Simulation summary

monoclinic Ni4Fe2Y3 (No. 12) by DFT-r2SCAN → nearest-neighbour Fe–Ni distance 2.37 Å, nearest-neighbour Y–Ni distance 2.76 Å
Ca2Mg7 (R-3m) by DFT-r2SCAN → Mg–Mg nearest-neighbor distance 3.05 Å, nearest-neighbour Ca–Mg distance 3.55 Å
rhombohedral ZnFe8Nb3 (No. 160) by DFT-r2SCAN → Fe–Fe nearest-neighbor distance 2.40 Å, nearest-neighbour Nb–Fe distance 2.79 Å, nearest-neighbour Fe–Zn distance 2.81 Å
monoclinic Pt6Ni2W (No. 12) by DFT-r2SCAN → nearest-neighbour Ni–Pt distance 2.64 Å, nearest-neighbour W–Pt distance 2.64 Å, Pt–Pt nearest-neighbor distance 2.69 Å
trigonal Mn2Ac3NaO9 (No. 164) by r2SCAN+U → nearest-neighbour Mn–O distance 1.82 Å, nearest-neighbour Na–O distance 2.14 Å, nearest-neighbour Ac–O distance 2.78 Å
NH4CmP4O12 (C2/c) by DFT-r2SCAN → nearest-neighbour N–H distance 1.03 Å, nearest-neighbour P–O distance 1.48 Å, shortest Cm–O bond length 2.41 Å
monoclinic Pd7Mg3Si4 (No. 12) by DFT-r2SCAN → nearest-neighbour Pd–Si distance 2.33 Å, nearest-neighbour Mg–Pd distance 2.82 Å, nearest-neighbour Mg–Si distance 2.84 Å
RbPbI2F (P4/mmm) by r2SCAN+rVV10 → nearest-neighbour Pb–F distance 2.34 Å, nearest-neighbour Pb–I distance 3.20 Å, nearest-neighbour Rb–I distance 3.96 Å
orthorhombic Ga2Y3La (No. 26) by DFT-r2SCAN → nearest-neighbour Y–Ga distance 2.89 Å, nearest-neighbour La–Ga distance 3.24 Å
FeOCl-type titanium nitride bromide by r2SCAN+rVV10 → nearest-neighbour Ti–N distance 2.00 Å, nearest-neighbour Ti–Br distance 2.60 Å
Y2AuSn2 (C2/m) by DFT-r2SCAN → nearest-neighbour Au–Sn distance 2.74 Å, nearest-neighbour Y–Sn distance 3.09 Å
Sr2ErPaS6 (P21/c) by r2SCAN+rVV10 → nearest-neighbour Pa–S distance 2.62 Å, nearest-neighbour Er–S distance 2.67 Å, nearest-neighbour Sr–S distance 2.97 Å
monoclinic UCu2Tl2Te4 (No. 12) by r2SCAN+rVV10 → nearest-neighbour Cu–Te distance 2.63 Å, nearest-neighbour U–Te distance 3.05 Å, nearest-neighbour Tl–Te distance 3.40 Å
trigonal Nb3PoBr7 (No. 156) by r2SCAN+rVV10 → nearest-neighbour Nb–Br distance 2.56 Å, nearest-neighbour Nb–Po distance 2.78 Å
MgPd5P2 (Immm) by DFT-r2SCAN → nearest-neighbour Pd–P distance 2.28 Å, nearest-neighbour Mg–Pd distance 2.90 Å
C16H14S2 (P-1) by r2SCAN+rVV10 → nearest-neighbour C–H distance 1.09 Å, C–C nearest-neighbor distance 1.56 Å, nearest-neighbour C–S distance 1.77 Å
tetragonal Pb8TlO4Br9 (No. 85) by r2SCAN+rVV10 → nearest-neighbour Pb–O distance 2.27 Å, nearest-neighbour Pb–Br distance 2.91 Å, nearest-neighbour Tl–Br distance 3.42 Å
triclinic PuNpY2O8 (No. 2) by r2SCAN+U → nearest-neighbour Np–O distance 2.14 Å, nearest-neighbour Pu–O distance 2.14 Å, nearest-neighbour Y–O distance 2.32 Å
trigonal PmTlGeCl6 (No. 163) by r2SCAN+rVV10 → nearest-neighbour Ge–Cl distance 2.66 Å, nearest-neighbour Pm–Cl distance 2.72 Å, nearest-neighbour Tl–Cl distance 3.16 Å
rhombohedral Cr3AlNa4O8 (No. 166) by r2SCAN+U → nearest-neighbour Al–O distance 1.95 Å, nearest-neighbour Cr–O distance 2.01 Å, nearest-neighbour Na–O distance 2.33 Å
rhombohedral IrNi3Ti4 (No. 166) by DFT-r2SCAN → nearest-neighbour Ti–Ni distance 2.51 Å, nearest-neighbour Ti–Ir distance 2.65 Å
pentahydroborite (CaB2O(OH)6·2H2O) by r2SCAN+rVV10 → nearest-neighbour H–O distance 0.97 Å, nearest-neighbour B–O distance 1.44 Å, nearest-neighbour Ca–O distance 2.34 Å
tetragonal Sn3AuMg4 (No. 123) by DFT-r2SCAN → nearest-neighbour Mg–Au distance 2.82 Å, nearest-neighbour Mg–Sn distance 3.18 Å
K2AcNp3O12 (R-3m) by DFT-r2SCAN → nearest-neighbour Np–O distance 1.85 Å, nearest-neighbour K–O distance 2.68 Å, nearest-neighbour Ac–O distance 2.80 Å